Simulation summary

According to r2SCAN+U, rhombohedral Na₆BaTi₈O₂₀ [R3̄] has an E_form of -2.98 eV/atom. According to r2SCAN meta-GGA, Au3SnP7 [P21/m] has a hydrostatic pressure coefficient of the energy gap of -4.6 meV/GPa, a calculated hydrostatic deformation potential of the gap (dE_g/dlnV) of 0.44 eV, a calculated dE_g^dir/d ln V of -0.16 eV and a bulk modulus of 93.7 GPa. At the r2SCAN meta-GGA level, tetragonal NiRhPt₆ [P4/mmm] shows a DOS at E_F with SOC of 1.19 per eV per atom and a cohesive energy with SOC of 5.14 eV/atom. At the r2SCAN meta-GGA level, orthorhombic Bi₂GeO₅ [Cmc2₁] (+1% (100) biaxial strain) shows an electron effective mass m* of 0.51 m0. According to r2SCAN meta-GGA, the (10-11) surface of Zr5Sn2C3 [R-3m] (ending in Zr over C, Sn, Zr and Zr and, on the other side, ending in Sn over Zr, Zr, C, C and Zr) has an average surface energy of 1.90 J/m² and a mean direction-averaged surface stress (tensile positive) of 2.2 N/m. At the r2SCAN+U level, monoclinic Be₃AlCrVO₈ [P2₁/m] shows an E_form of -2.79 eV/atom. According to optB88-vdW, tetragonal Ni [I4/mmm] has a N(E) within ~0.2 eV of E_F of 1.421 states/eV per atom, a mean carrier speed at the Fermi energy of 3.178 10⁵ m/s, a DOS spin polarization near E_F of -65.14 % and a largest atomic spin magnetic moment of 0.565 Bohr magnetons. Measurements on Ni (fcc, Fm-3m) find an ordered moment of 0.6 μB (for Ni, 0 K, neutron diffraction). According to r2SCAN meta-GGA, monoclinic Ga₃AlN₃As [Pm] (remark: without LO-TO splitting) has a highest optical phonon frequency at Γ of 632 cm⁻¹. At the r2SCAN meta-GGA level, tetragonal MgRh₂CuB [P4/mmm] shows a magnitude of e²qQ/h at the B site of 0.612 MHz and a highest-frequency B NQR line of 0.306 MHz. At the r2SCAN meta-GGA level, the (001) surface of tetragonal Ba₂ScO₄ [I4/mmm] shows a work function Φ of 4.05 eV. At the phonons at Γ and the response to a field (r2SCAN+rVV10) level, monoclinic Ag₂Ga₂Te₃Se [C2] shows an ε_static as supplied to AMSET of 11.8 and an effective polar optical phonon energy ħω_po of 23 meV. According to r2SCAN+rVV10, tetragonal FrNa₂PS₄ [I4̄2m] has a convex hull distance ΔE_hull of 35 meV per atom, a density ρ of 3.25 g/cm³ and a DFT+SOC formation energy of -1.070 eV/atom. At the r2SCAN meta-GGA level, hexagonal Ho₂NiAs₂ [P6₃/mmc] shows a ħω_p of 2.1 eV, a r.m.s. band velocity at the Fermi level of 0.41 ×10⁶ m/s, a total density of states at E_F (spin up + spin down) of 0.20 per eV per atom, a λ_ep of 0.24, a transport electron-phonon coupling constant of 0.24 and a median phonon energy weighted by α_tr²F(ω)/ω of 11 meV. At the r2SCAN meta-GGA level, tetragonal La₃Nb₂N₆ [I4/mmm] shows an intraband plasma frequency of 2.81 eV, an RMS Fermi velocity of 5.25 ×10⁵ m/s, a resistivity–mean free path product (ρλ) of 36.7 ×10⁻¹⁶ Ω m², a lowest plasma frequency ω_p of 0.47 eV, a maximum plasma energy ħω_p of 3.42 eV and a product of resistivity and electron mean free path along the most favourable axis of 25.0 ×10⁻¹⁶ Ω m². According to r2SCAN meta-GGA, triclinic Cu₆OF₁₁ [P1] has a density-of-states mass of conduction electrons of 4.6 m0, a N_c at room temperature of 2.4e+20 per cm³, a CB1–CB2 separation within the CBM spin channel of 0.27 eV, an energy separation to the opposite-spin conduction band minimum of 0.69 eV, a hole effective mass of 13 m0 and a m_dh* of 8.4 m0. According to r2SCAN+rVV10, CuAu(101) on V-ended V2AlC(0001) (211 MAX structure) has a W_sep of 4.08 J/m², a metal–substrate work of adhesion W_a (not exceeding 2σ_metal) of 2.81 J/m², a contact angle of 0 deg and a separation between the metal and substrate slabs of 2.14 Å.